Er2Ir3Sn5 (Cmc21), (010) surface
functional: r2SCAN
surface energy: 1.0 J/m²

Y4Al2O9(011) (P2_1/c, no. 14), outermost layer O, subsurface O and Al
functional: r2SCAN
surface energy: 1.4 J/m²